Calculated properties

PET-OMat-S (machine-learned potential) run on FeCoAl (P3m1) finished: volume per atom = 11.5 Å^3/atom
r2SCAN run on ScTaPd2Sn2 (Pmn21), 119Sn Mössbauer spectroscopy finished: average Mössbauer isomer shift (IS) referenced to CaSnO3 or SnO2 = 1.54 mm/s
r2SCAN run on MgIr2Sn (Fm-3m) finished: volume per atom = 15.7 Å^3/atom
r2SCAN run on Sc4Mg3 (I4/mmm) (remark: metallic, and in good metals electrons carry most of the heat) finished: bulk modulus divided by modulus of rigidity = 1.52, longitudinal speed of sound = 6.11 km/s, sound velocity v_T (shear mode) = 3.62 km/s, Debye-averaged speed of sound = 4.01 km/s, Debye characteristic temperature = 414 K, minimum lattice thermal conductivity κ_min = 0.90 W/mK
r2SCAN run on Ga3AlSb4 (P-43m) finished: unit-cell edge length a = 6.148 Å, ρ_calc = 5.168 g cm⁻³, mean nearest-neighbour distance = 2.661 Å, shortest Al–X distance (X in the first shell) = 2.669 Å, longest center-to-vertex distance in the Al coordination polyhedron = 2.669 Å
r2SCAN run on CaIr3Si2 (Imma) finished: interband part of Im ε(ω) at a photon energy of 3 eV = 12, interband part of Im ε(ω) at a photon energy of 5 eV = 6.1
r²SCAN with HSE06 band edges run on Ga/GaP(100) contact (remark: this method failed a lab check: a barrier's change between two contacts on one III–V crystal; this method failed a lab check: a barrier's change between two nitrides or other such compounds on Si or Ge) finished: n-type SBH = 1.30 eV, p-type SBH = 0.94 eV
r²SCAN+rVV10 run on ScAl3(111) with a TiB2(0001) overlayer, coincidence cell 4 finished: interface separation energy = 4.76 J/m^2, minimum interfacial distance = 2.34 Å, contact potential difference Φ(TiB2) − Φ(ScAl3) = 2.05 eV
HISS run on RuRh (P-6m2) finished: calculated VBM–CBM gap = 0.00 eV
r²SCAN+rVV10 run on Ca3BN3(110) with a MoSi2(101) overlayer (remark: this method failed a lab check: work of separation) finished: interface separation energy = 1.57 J/m^2
r2SCAN run on Sr3AlSbO7 (I4mm) (remark: without LO-TO splitting) finished: highest-frequency Γ mode without LO–TO splitting = 815 cm-1
r²SCAN and r²SCAN+rVV10 run on InGaP2S8 (P222) finished: high-frequency dielectric constant ε_∞ = 4.05, ionic contribution to the dielectric constant = 1.54, index of refraction = 2.01, n_max − n_min = 0.137, below-bandgap Fresnel reflectance = 0.113, α_el = 38.9 Å³ per formula unit
r2SCAN run on Ni4In3Sn3 (P2/c), superlattice period 2 + 2 finished: ρ_calc = 8.662 g cm⁻³, mean nearest-neighbour distance = 2.621 Å, unit-cell edge length a = 5.271 Å, length of lattice vector b = 8.867 Å, c = 7.674 Å, β angle of the conventional unit cell = 90.21 deg
HSEsol run on Hf2Cl4I3Br (P1) (remark: doubtful: it includes the strain energy of another functional's geometry) finished: ΔE_mix vs. P2/c HfCl2Br2 and P2/c HfCl2I2 = 0.688 meV per atom
r²SCAN + spin-orbit coupling run on Ru2ZrSi (Fm-3m), p-type conduction (remark: The undoped crystal's own electrons and holes change the coefficient by 10 μV/K or more up to 10¹⁹ per cm³ at 600 K and up to 10¹⁹ at 900 K, and the second set's often at heavier doping and lower temperature too. Those values hang on the gap, and on giving electrons and holes the same relaxation time. HSE06 gives these bands a gap of 0.89 eV) finished: thermopower at 600 K for a doping level of 1e+18 cm⁻³ = 206 μV K⁻¹, thermopower at 600 K for a doping level of 1e+19 cm⁻³ = 245 μV K⁻¹, thermopower at 600 K for a doping level of 1e+20 cm⁻³ = 111 μV K⁻¹
r²SCAN+rVV10 run on Se0.78As0.11Ge0.11 glass (remark: a learned potential made the glass) finished: density d = 4.23 g cm⁻³
r2SCAN run on IrPt2Zn5 (I4/mmm) finished: interband part of Im ε(ω) at a photon energy of 0.5 eV = 58, interband part of Im ε(ω) at a photon energy of 0.75 eV = 34, interband part of Im ε(ω) at a photon energy of 1 eV = 25, interband part of Im ε(ω) at a photon energy of 1.25 eV = 19, interband part of Im ε(ω) at a photon energy of 1.5 eV = 15, interband part of Im ε(ω) at a photon energy of 2 eV = 15
r²SCAN+U run on Sc2HfVO6 (R3) finished: V_zz(Hf) = 9.86 ×10²¹ V/m², EFG asymmetry (Hf) = 0.00, magnitude of the Hf quadrupole coupling constant = 804 MHz, maximum hafnium nuclear quadrupole resonance (NQR) frequency = 172 MHz, V_zz(V) = 0.39 ×10²¹ V/m², EFG asymmetry (V) = 0.06
HSE06 run on CaAg2(CO3)2 (R-3) finished: calculated direct gap E_g^dir = 3.79 eV, bandgap calculated with spin–orbit coupling (SOC) = 3.27 eV
r²SCAN+U run on double perovskite La2CoFeO6 (R-3) finished: ω_max = 693 cm-1, DOS-weighted average phonon frequency ω_av = 323 cm-1, equivalent Debye temperature for the first phonon frequency moment = 620 K, largest phonon band gap = 45 cm-1, vibrational energy at 0 K = 60.1 meV per atom, c_V(298 K) = 0.408 J/(g K)
HSE06 run on alpha-Al2O3 (R-3c), C on Al's site finished: (+/0) charge transition level above the VBM = 4.68 eV, (+/0) charge transition level below the CBM = 3.41 eV
r2SCAN run on RuMo17N36 (Cm) finished: bulk modulus B = 344 GPa
PBEsol run on Ru5Al3 (Cmmm) finished: volume per atom = 13.4 Å^3/atom
r2SCAN run on SrPt4Ga2Al (R-3m) finished: unscreened Drude plasma energy = 5.35 eV, lowest of the three principal unscreened plasma energies = 3.55 eV, lowest bulk plasmon energy = 12.93 eV, localised surface plasmon Q factor (−ε_1/ε_2) for 633 nm light = 0.29, opaque-surface solar absorptance α_sol = 35 %, visible light transmission (VLT) through a 10 nm film = 28 %